## barium gold arsenide Ba2AuAs (space group Fm-3m)
GAM results
volume of the unit cell: 555.4 Å³
number of formula units Z: 4
volume per atom: 34.71 Å³

## Sn3Si2C3 (space group Fmm2)
vdW-DF2 results
volume of the unit cell (Z = 4): 650.6 Å³

## LiBa24N8F23 (space group Cm)
r2SCANh results
volume of the unit cell (112 atoms): 2598 Å³
volume per atom: 23.20 Å³

## GeSe2 (space group P6222)
DFT-PBE results
volume of the unit cell: 325.4 Å³
number of formula units Z: 3
volume per atom: 36.15 Å³

## Co2FeRuS5 (space group C2/m)
r2SCAN+rVV10 results
volume of the unit cell: 537.8 Å³
number of formula units Z: 4

## intermetallic Y3Mg3Ir2Zn (space group P-62m)
DFT (r2SCAN) results
volume of the unit cell (Z = 1): 188.7 Å³

## intermetallic Ta2MoFe (space group Fm-3m)
hybrid DFT (HSE06) results
volume of the unit cell: 244.5 Å³
number of atoms in the cell: 16

## cadmium carbide Cd2C (space group Fm-3m)
r2SCAN+rVV10 results
volume of the unit cell (12 atoms): 197.2 Å³
volume per atom: 16.43 Å³

## Ti2TaWN4 (space group I4/mmm)
hybrid DFT (HSE06) results
volume of the unit cell: 156.7 Å³
number of formula units Z: 2

## La2Co3RuGe4 (space group P-4m2)
DFT (r2SCAN) results
volume of the unit cell: 176.6 Å³
number of formula units Z: 1

## potassium silver thallium oxide KAgTl2O2 (space group Cm)
DFT-PBEsol results
volume of the unit cell (12 atoms): 259.6 Å³

## AuInSTe (space group I212121)
PBEsol+D3(BJ) results
remark: doubtful: it relaxed to a cell whose proportions differ from the given one's by over 8%
volume of the unit cell (16 atoms): 428.9 Å³

## mercury vanadium oxide Hg3VO4 (space group P-3)
r2SCAN+U results
volume of the unit cell: 577.8 Å³
number of atoms in the cell: 16

## BaZnGeO4 (space group P63)
r2SCAN+rVV10 results
volume of the unit cell (42 atoms): 651.4 Å³
volume per atom: 15.51 Å³

## intermetallic AgMg3Zn2 (space group Amm2)
hybrid DFT (HSE06) results
volume of the unit cell: 218.3 Å³
number of atoms in the cell: 12
volume per atom: 18.19 Å³

## intermetallic ThIr2 (space group Fd-3m)
DFT (r2SCAN) results
volume of the unit cell: 452.2 Å³
number of atoms in the cell: 24